{"formula": "MoOF2", "sg": "Immm", "xc": "r2SCAN+U+rVV10", "field gradient Vzz (Mo) [×10²¹ V/m²]": -26.2, "field gradient's asymmetry (Mo)": 0.33, "quadrupole coupling size (Mo) [MHz]": 13.9, "highest NQR line (Mo) [MHz]": 4.09, "field gradient Vzz (O) [×10²¹ V/m²]": -0.84, "field gradient's asymmetry (O)": 0.27}
{"formula": "PZT 20/80", "sg": "No. 35", "xc": "DFT-HSE06", "computed band gap with spin-orbit coupling [eV]": 3.17}
{"formula": "Sr2CaP2", "sg": "Cmc21", "xc": "LAK", "formation energy [eV per atom]": -1.24}
{"formula": "Zn₂Ge₃O₈", "sg": "No. 12", "case": "n-type conduction", "xc": "HSE06+SOC", "Seebeck coefficient at 900 K (doping 1e+18 per cm³) [μV/K]": -482, "Seebeck coefficient at 900 K (doping 1e+19 per cm³) [μV/K]": -287, "Seebeck coefficient at 900 K (doping 1e+20 per cm³) [μV/K]": -117}
{"formula": "SrAuZn₁₁", "sg": "No. 2", "case": "neutral Zn-site vacancy (next to 10 Zn), 26-atom host supercell", "xc": "DFT-r2SCAN", "density of states within about 0.4 eV of the Fermi level [states/eV per atom]": 0.321}
{"formula": "tetragonal CuGaSe₂(110)/tetragonal AlGaAs₂(112) [zincblende (110)] heterojunction, lattice match 2", "xc": "r2SCAN+rVV10", "remark": "not checked against measurements", "valence offset (film less substrate) [eV]": 0.29, "conduction offset (film less substrate) [eV]": -0.51}
{"formula": "Hf3Zr2TaN6", "sg": "C2/m", "xc": "DFT-r2SCAN", "mean Bader basin volume (Hf) [Å³]": 10.7, "mean Bader basin volume (Zr) [Å³]": 11.4, "mean Bader basin volume (Ta) [Å³]": 12.6, "mean Bader basin volume (N) [Å³]": 11.9}
{"formula": "γ-magnesium silver antimonide", "xc": "DFT-r2SCAN", "mean electron effective mass [electron masses]": 0.23}